With r2SCAN+rVV10, we obtain for non-crystalline Hf0.55Si0.45Ox (remark: a learned potential made the glass) a harmonic heat capacity at 500 K of 0.441 J/g·K and a harmonic heat capacity at 600 K of 0.462 J/g·K.
With r2SCAN+rVV10, we obtain for amorphous Si60Sr40 oxide (remark: a learned potential made the glass) a harmonic heat capacity at 100 K of 0.250 J/g·K, a harmonic heat capacity at 150 K of 0.358 J/g·K, a harmonic heat capacity at 200 K of 0.442 J/g·K, a harmonic heat capacity at 250 K of 0.509 J/g·K, a harmonic heat capacity at 300 K of 0.564 J/g·K and a harmonic heat capacity at 400 K of 0.643 J/g·K.
Calculations on non-crystalline Se0.65Te0.28As0.07 with r2SCAN+rVV10 (remark: a learned potential made the glass) yield a harmonic heat capacity at 500 K of 0.267 J/g·K and a harmonic heat capacity at 600 K of 0.268 J/g·K.
Calculations on non-crystalline Ni-B-Ta (40 at.% B and 10 at.% Ta, balance Ni) with r2SCAN (remark: a learned potential made the glass) yield a harmonic heat capacity at 500 K of 0.439 J/g·K and a harmonic heat capacity at 600 K of 0.451 J/g·K.
Calculations on amorphous Hf57Sr43 oxide with r2SCAN+rVV10 (remark: a learned potential made the glass) yield a harmonic heat capacity at 100 K of 0.148 J/g·K, a harmonic heat capacity at 150 K of 0.210 J/g·K, a harmonic heat capacity at 200 K of 0.256 J/g·K, a harmonic heat capacity at 250 K of 0.288 J/g·K, a harmonic heat capacity at 300 K of 0.311 J/g·K and a harmonic heat capacity at 400 K of 0.340 J/g·K.
Calculations on non-crystalline Ta0.5Hf0.28Al0.22O2.14 with r2SCAN+rVV10 (remark: a learned potential made the glass) yield a harmonic heat capacity at 100 K of 0.128 J/g·K, a harmonic heat capacity at 150 K of 0.192 J/g·K, a harmonic heat capacity at 200 K of 0.244 J/g·K, a harmonic heat capacity at 250 K of 0.284 J/g·K, a harmonic heat capacity at 300 K of 0.314 J/g·K and a harmonic heat capacity at 400 K of 0.354 J/g·K.
Calculations on amorphous Zn68W20Ge12 oxide with r2SCAN+rVV10 (remark: a learned potential made the glass) yield a harmonic heat capacity at 500 K of 0.490 J/g·K and a harmonic heat capacity at 600 K of 0.506 J/g·K.
With r2SCAN+rVV10, we obtain for non-crystalline Hf0.4La0.25Ta0.23Sr0.12O1.87 (remark: a learned potential made the glass) a harmonic heat capacity at 100 K of 0.138 J/g·K, a harmonic heat capacity at 150 K of 0.197 J/g·K, a harmonic heat capacity at 200 K of 0.241 J/g·K, a harmonic heat capacity at 250 K of 0.274 J/g·K, a harmonic heat capacity at 300 K of 0.297 J/g·K and a harmonic heat capacity at 400 K of 0.327 J/g·K.
Calculations on non-crystalline Se0.72Ge0.23Ga0.05 with r2SCAN+rVV10 (remark: a learned potential made the glass) yield a harmonic heat capacity at 100 K of 0.218 J/g·K, a harmonic heat capacity at 150 K of 0.263 J/g·K, a harmonic heat capacity at 200 K of 0.286 J/g·K, a harmonic heat capacity at 250 K of 0.298 J/g·K, a harmonic heat capacity at 300 K of 0.305 J/g·K and a harmonic heat capacity at 400 K of 0.313 J/g·K.
With r2SCAN+rVV10, we obtain for non-crystalline Te0.77Ge0.23 (remark: a learned potential made the glass) a harmonic heat capacity at 500 K of 0.215 J/g·K and a harmonic heat capacity at 600 K of 0.215 J/g·K.
With r2SCAN, we obtain for a-Fe0.69Ga0.19P0.12 (remark: a learned potential made the glass; some cells are partly ordered) a harmonic heat capacity at 100 K of 0.247 J/g·K, a harmonic heat capacity at 150 K of 0.330 J/g·K, a harmonic heat capacity at 200 K of 0.374 J/g·K, a harmonic heat capacity at 250 K of 0.398 J/g·K, a harmonic heat capacity at 300 K of 0.413 J/g·K and a harmonic heat capacity at 400 K of 0.428 J/g·K.
Calculations on non-crystalline silicon aluminum zirconium oxynitride (Al/(Si+Al+Zr) = 0.3, Zr/(Si+Al+Zr) = 0.12, N/(N+O) = 0.35) with r2SCAN+rVV10 (remark: a learned potential made the glass) yield a harmonic heat capacity at 500 K of 0.867 J/g·K and a harmonic heat capacity at 600 K of 0.921 J/g·K.
Calculations on non-crystalline Zn0.58Sn0.3Ga0.12O1.36 with r2SCAN+rVV10 (remark: a learned potential made the glass) yield a harmonic heat capacity at 500 K of 0.513 J/g·K and a harmonic heat capacity at 600 K of 0.528 J/g·K.
Calculations on non-crystalline Ta0.79Si0.12La0.09O2.35 with r2SCAN+rVV10 (remark: a learned potential made the glass) yield a harmonic heat capacity at 100 K of 0.136 J/g·K, a harmonic heat capacity at 150 K of 0.198 J/g·K, a harmonic heat capacity at 200 K of 0.245 J/g·K, a harmonic heat capacity at 250 K of 0.282 J/g·K, a harmonic heat capacity at 300 K of 0.309 J/g·K and a harmonic heat capacity at 400 K of 0.347 J/g·K.
With r2SCAN+rVV10, we obtain for non-crystalline Se0.49Sb0.45Ge0.06 (remark: a learned potential made the glass) a harmonic heat capacity at 100 K of 0.196 J/g·K, a harmonic heat capacity at 150 K of 0.224 J/g·K, a harmonic heat capacity at 200 K of 0.236 J/g·K, a harmonic heat capacity at 250 K of 0.243 J/g·K, a harmonic heat capacity at 300 K of 0.246 J/g·K and a harmonic heat capacity at 400 K of 0.250 J/g·K.
Calculations on non-crystalline Sn0.75Zr0.11In0.09Zn0.05O1.9 with r2SCAN+rVV10 (remark: a learned potential made the glass) yield a harmonic heat capacity at 100 K of 0.158 J/g·K, a harmonic heat capacity at 150 K of 0.238 J/g·K, a harmonic heat capacity at 200 K of 0.301 J/g·K, a harmonic heat capacity at 250 K of 0.349 J/g·K, a harmonic heat capacity at 300 K of 0.383 J/g·K and a harmonic heat capacity at 400 K of 0.427 J/g·K.
Calculations on non-crystalline La0.4Al0.38Ge0.22O1.61 with r2SCAN+rVV10 (remark: a learned potential made the glass) yield a harmonic heat capacity at 100 K of 0.192 J/g·K, a harmonic heat capacity at 150 K of 0.282 J/g·K, a harmonic heat capacity at 200 K of 0.351 J/g·K, a harmonic heat capacity at 250 K of 0.405 J/g·K, a harmonic heat capacity at 300 K of 0.445 J/g·K and a harmonic heat capacity at 400 K of 0.500 J/g·K.
With r2SCAN+rVV10, we obtain for amorphous Al43B31Si18Ba8 oxynitride with 34% N (remark: a learned potential made the glass) a harmonic heat capacity at 500 K of 0.886 J/g·K and a harmonic heat capacity at 600 K of 0.945 J/g·K.
With r2SCAN+rVV10, we obtain for amorphous Ta72Al28 oxide (remark: a learned potential made the glass) a harmonic heat capacity at 500 K of 0.401 J/g·K and a harmonic heat capacity at 600 K of 0.418 J/g·K.
Calculations on a-Ni-W (50 at.% W, balance Ni) with r2SCAN (remark: a learned potential made the glass) yield a harmonic heat capacity at 500 K of 0.201 J/g·K and a harmonic heat capacity at 600 K of 0.202 J/g·K.
Calculations on non-crystalline As-Se-Ge (40 at.% Se and 20 at.% Ge, balance As) with r2SCAN+rVV10 (remark: a learned potential made the glass) yield a harmonic heat capacity at 500 K of 0.321 J/g·K and a harmonic heat capacity at 600 K of 0.323 J/g·K.
With r2SCAN+rVV10, we obtain for non-crystalline silicon boron zirconium oxynitride (B/(Si+B+Zr) = 0.27, Zr/(Si+B+Zr) = 0.05, N/(N+O) = 0.59) (remark: a learned potential made the glass) a harmonic heat capacity at 500 K of 0.962 J/g·K and a harmonic heat capacity at 600 K of 1.04 J/g·K.
Calculations on a-Fe0.67Ti0.19Zr0.14 with r2SCAN (remark: a learned potential made the glass; some cells are partly ordered) yield a harmonic heat capacity at 500 K of 0.410 J/g·K and a harmonic heat capacity at 600 K of 0.413 J/g·K.
With r2SCAN+rVV10, we obtain for non-crystalline Te0.43Se0.37Sb0.2 (remark: a learned potential made the glass) a harmonic heat capacity at 100 K of 0.187 J/g·K, a harmonic heat capacity at 150 K of 0.208 J/g·K, a harmonic heat capacity at 200 K of 0.217 J/g·K, a harmonic heat capacity at 250 K of 0.221 J/g·K, a harmonic heat capacity at 300 K of 0.224 J/g·K and a harmonic heat capacity at 400 K of 0.226 J/g·K.